Simulation summary

## LaYSc2O6 in Cm, #8
SevenNet-l3i5 (machine-learned potential) results
cell volume V: 272.3 Å³
number of formula units Z: 2

## γ-Cu3Sn
PW91 results
cell volume V (Z = 4): 235.6 Å³

## MgPa2O6 in P-31m, #162
DFT-r2SCAN results
unit cell volume (9 atoms): 128.0 Å³

## SrSbH in P1
DFT-r2SCAN results
cell volume V (Z = 2): 154.1 Å³

## magnesium oxide in F-43m, #216
DFT-PBE results
volume of the unit cell (8 atoms): 100.7 Å³

## GaS in R-3m
MACE-MPA-0+D3(BJ) (machine-learned potential) results
conventional cell volume (hexagonal axes): 264.8 Å³
number of atoms in the cell: 12

## GaAl3O6 in R3, #146
MACE-MPA-0+D3(BJ) (machine-learned potential) results
volume of the conventional unit cell (hexagonal axes): 266.1 Å³
number of formula units Z: 3

## CaNbF6 in P-1
DFT-r2SCAN results
conventional cell volume: 150.8 Å³
number of formula units Z: 1

## Bi2NiHfO6 in P2_1/c, #14
r²SCAN+U+rVV10 results
unit-cell volume: 527.6 Å³
number of atoms in the cell: 40
volume per atom: 13.19 Å³

## ScGaN2 in R3m
DFT-PBEsol results
volume of the conventional unit cell (hexagonal axes): 153.6 Å³
number of formula units Z: 3

## KTlI2 in P-3m1, #164
MACE-MPA-0 (machine-learned potential) results
cell volume: 185.1 Å³
number of formula units Z: 1
volume per atom: 46.27 Å³

## Ag2CuVTe4 in P-42m, #111
DFT-PBEsol results
volume of the conventional unit cell: 227.6 Å³
number of formula units Z: 1
volume per atom: 28.45 Å³

## SrAuPdSi2 in I-4m2, #119
HSE12s+SOC results
volume of the conventional unit cell: 190.1 Å³
number of formula units Z: 2

## ReIrAl3 in I41/amd
revTPSS results
unit cell volume (40 atoms): 553.2 Å³

## Cs2Mg5Sn3 in I4/mmm, #139
DFT-r2SCAN results
volume of the conventional unit cell (20 atoms): 631.6 Å³
volume per atom: 31.58 Å³

## Al4PAs3 in Pm, #6
PET-OMAD-S (machine-learned potential) results
unit cell volume: 178.0 Å³
number of formula units Z: 1

## Ti4CrN5 in I4/m, #87
DFT-PBEsol results
volume of the conventional unit cell: 182.4 Å³
number of formula units Z: 2
volume per atom: 9.118 Å³

## Co2GaAl in Fm-3m, #225
DFT-r2SCAN results
volume of the conventional unit cell: 181.5 Å³
number of formula units Z: 4
volume per atom: 11.34 Å³

## CdHgZn2S4 in R3m
r²SCAN+rVV10 results
unit-cell volume (hexagonal axes, 24 atoms): 532.2 Å³

## Nd4HgTe3 in Cmmm, #65
r²SCAN+rVV10 results
volume of the unit cell: 505.8 Å³
number of formula units Z: 2

## TiTc in Pm-3m, #221
DFT-PBE results
conventional cell volume: 29.92 Å³
number of formula units Z: 1

## HgTl in Pm-3m, #221
vdW-DF results
unit cell volume (2 atoms): 62.39 Å³

## Si2SSe3 in C2
DFT-PBEsol results
unit-cell volume (24 atoms): 588.7 Å³

## B2CTe in P3m1, #156
DFT (LDA) results
unit cell volume (4 atoms): 48.90 Å³